Computed values

ordered CoSeI₀.₅Cl₀.₅ in Pmm2 was studied in r²SCAN+rVV10, where its width of the hyperbolic range of photon energy equals 0.00 eV, its chroma C* equals 3, its lightness L* equals 68, its redness a* equals 2, its yellowness b* equals 3 and its least plasma energy over polarisations equals 0.35 eV.
Within DFT-r2SCAN, ScRh2Sn in Fm-3m is found to have a density of 9.30 g/cm³, an energy above competing phases of 19 meV/atom and a states at Fermi level of 0.47 per eV per atom.
Ac₃AlN in P4/mbm was studied in DFT-r2SCAN, where its volume equals 30.1 Å³/atom.
Within MACE-MPA-0 (machine-learned potential), Ru2GeHf in P4/mmm is found to have a bulk modulus of 223 GPa.
Within r²SCAN+U, CsIn₂CrCl₆ in Cm is found to have a density of 3.45 g/cm³ and an energy above competing phases of 41 meV/atom.
Ba₃Mo₄O₁₃ in I4/mmm was studied in DFT-r2SCAN, where its density equals 6.21 g/cm³, its energy above competing phases equals 131 meV/atom, its cohesive energy equals 5.79 eV/atom and its states at Fermi level equals 0.18 per eV per atom.
Cd–P in GaN was studied in VASP (PBE), where its level above the valence edge equals 0.8410 eV, its DLTS peak temperature equals 553 K, its luminescence energy equals 2.29 eV and its radiative electron capture coefficient equals 0.925 10⁻¹³ cm³/s.
Within Boltzmann equation in PET-MAD, on a structure that the potential relaxed and DFT didn't, M'-LuTaO4 in P2/c (temperature: 300) is found to have a mean lattice thermal conductivity at 300 K by the Boltzmann equation in a learned potential of 5.56 W/(m K), a lattice thermal conductivity in its best direction at 300 K by the Boltzmann equation in a learned potential of 7.14 W/(m K), a lattice thermal conductivity in its worst direction at 300 K by the Boltzmann equation in a learned potential of 3.34 W/(m K), a ratio of the best direction's lattice thermal conductivity to the worst's at 300 K by the Boltzmann equation in a learned potential of 2.14, a mean lattice thermal conductivity with one isotope of each element at 300 K by the Boltzmann equation in a learned potential of 5.57 W/(m K) and a mean width of the phonons, as a share of their frequency, at 300 K by the Boltzmann equation in a learned potential of 2.2 %.
B1 CaSe (+0.75% uniaxial deformation along [001]) was studied in GLLB-SC (remark: doubtful), where its electron effective mass equals 0.40 m_e.
β-SiC (+1% equibiaxial strain in (001), other strain components zero) was studied in PBE+D3(BJ) (remark: doubtful: the result may have an error that comes from the set-up or the analysis), where its electron effective mass equals 0.29 m_e. In the lab, unstrained SiC (zincblende, F-43m) shows an electron mass of 0.31 m_e.
Within DFT-PBE, MnPt in I4₁/amd is found to have a formation energy of -0.38 eV/atom.
CaV2O6 in C2/m was studied in r²SCAN+rVV10, where its density equals 3.26 g/cm³, its energy above competing phases equals -4 meV/atom and its cohesive energy equals 6.08 eV/atom.